{"formula": "SrTe(100) (Fm-3m) deposited on OsSi(100) (P2_13)", "xc": "r2SCAN+rVV10", "work of separation [J m-2]": 1.61, "shortest interatomic distance across the interface [Å]": 2.71, "interface dipole (ID) [eV]": -1.11}
{"formula": "PtMn4", "sg": "#87", "xc": "PET-OMat-S (machine-learned potential)", "remark": "not the ground state", "C44 [GPa]": 113.7, "highest Gamma-point phonon wavenumber of the calculated cell [cm^-1]": 239.2, "polycrystalline Poisson's ratio ν (Hill average)": 0.337, "isotropic aggregate VP [km/s]": 5.307, "shear sound speed (polycrystalline) [km/s]": 2.629, "elastic Debye temperature θD [K]": 375.5}
{"formula": "amorphous As–Te–Se–S (20 at.% As, 60 at.% Te, 7 at.% Se and 13 at.% S)", "xc": "r2SCAN+rVV10", "remark": "a learned potential made the glass", "density ρ [g/cm³]": 5.113, "Young's modulus (Y) [GPa]": 18.022, "mean number of nearest neighbours": 2.340, "bond length averaged over all bonds [Å]": 2.635, "formation energy [eV per atom]": 0.076}
{"formula": "Ba2TiRuO6", "sg": "#123", "xc": "PBEsol+DMFT", "largest long-lived d-shell local moment in the paramagnetic state [μB]": 0.995, "highest instantaneous on-site magnetic moment of the d electrons [μB]": 1.778}